DFT results

Ba3CaAg4Sn4 in C2 by DFT (PBEsol) -> unit cell volume 659.2 Å³, number of formula units Z 2
titanium dioxide (TiO2) in P6222 by SevenNet-l3i5 (machine-learned potential) -> volume of the unit cell 181.9 Å³, number of formula units Z 3
CaLaRh2 in Fm-3m by DFT (PBEsol) -> cell volume V 327.1 Å³, number of atoms in the cell 16
PtTiS4 in P2/m by PET-OMAD-S+D3(BJ) (machine-learned potential) -> unit cell volume (Z = 1) 101.3 Å³
CdCuAg in Imma by PET-OMat-S (machine-learned potential) -> volume of the unit cell 209.7 Å³, number of formula units Z 4
L12 Pt3Ti by EAM (force field) -> cell volume V 61.96 Å³, number of atoms in the cell 4
MnZn3S4 in I-42m by r2SCAN meta-GGA -> unit-cell volume 321.9 Å³, number of formula units Z 2
GaInBa2N in P21/m by r2SCAN+rVV10 -> unit cell volume 293.7 Å³, number of formula units Z 2
Al2Cu2Ag in Cm by r2SCAN meta-GGA -> volume of the conventional unit cell 138.6 Å³, number of formula units Z 2, volume per atom 13.86 Å³
Nd2SiS in I41/amd by r2SCAN+rVV10 -> unit cell volume (Z = 4) 411.7 Å³, volume per atom 25.73 Å³
V4NbHf in F-43m by TM -> unit-cell volume (24 atoms) 371.8 Å³
sodium lanthanum titanate (NaLaTi2O6) in Pmn21 by r2SCAN meta-GGA -> unit cell volume (Z = 2) 230.6 Å³
Nb2Ta3TiN6 in R32 by r2SCAN meta-GGA -> cell volume (hexagonal axes, 36 atoms) 375.7 Å³, volume per atom 10.44 Å³
U2AsON in P3m1 by r2SCAN meta-GGA -> volume of the conventional unit cell 88.95 Å³, number of formula units Z 1
Sc2TiAg3C2 in R-3m by r2SCAN meta-GGA -> conventional cell volume (hexagonal axes) 370.8 Å³, number of atoms in the cell 24
C15 NbCo2 in Fd-3m by vdW-DF2 -> cell volume 324.7 Å³, number of atoms in the cell 24
RbCl in Pm-3m by DFT (PBEsol) -> unit-cell volume 58.76 Å³, number of atoms in the cell 2
titanium monosilicide (TiSi) in Fm-3m by r2SCAN meta-GGA -> unit cell volume 131.7 Å³, number of formula units Z 4, volume per atom 16.46 Å³
ZnCdMg2S4 in I-42m by r2SCAN+rVV10 -> unit cell volume 355.8 Å³, number of atoms in the cell 16
Cd3TeSe2 in P3m1 by r2SCAN+rVV10 -> cell volume 182.2 Å³, number of formula units Z 1
C15H12F2N4O in P-1 by r2SCAN+rVV10 -> conventional cell volume (Z = 2) 649.4 Å³, volume per atom 9.550 Å³
Na3Tl in I4/mmm by r2SCAN meta-GGA -> unit cell volume (Z = 2) 234.5 Å³
Ga2FeMn in I4/mmm by r2SCAN+rVV10 -> unit cell volume 106.2 Å³, number of atoms in the cell 8
AlB5N6 in R3 by CHGNet 0.3.0 (machine-learned potential) -> conventional cell volume (hexagonal axes, 36 atoms) 239.5 Å³
Zn2HgCd2Se5 in R3m by r2SCAN meta-GGA -> unit cell volume (hexagonal axes) 793.3 Å³, number of atoms in the cell 30, volume per atom 26.44 Å³
Ni4CoCe in Cmmm by r2SCAN meta-GGA -> volume of the unit cell 162.2 Å³, number of atoms in the cell 12, volume per atom 13.52 Å³
In2Sc3BiN6 in P3m1 by SOGGA -> cell volume V 148.7 Å³, number of atoms in the cell 12
Ca2Pd3AgGa4 in P-4m2 by DFT (PBEsol) -> conventional cell volume 187.0 Å³, number of formula units Z 1
Fe3CoS4 in P-42m by r2SCAN meta-GGA -> unit cell volume 153.0 Å³, number of formula units Z 1, volume per atom 19.13 Å³
SnHgAu2SSe3 in Cm by PET-OMAD-S (machine-learned potential) -> unit-cell volume (16 atoms) 408.5 Å³, volume per atom 25.53 Å³
CuNbWO6 in P-421m by r2SCAN meta-GGA -> volume of the unit cell 210.2 Å³, number of formula units Z 2
CoHf3 in Cmcm by r2SCAN meta-GGA -> volume of the unit cell 306.9 Å³, number of atoms in the cell 16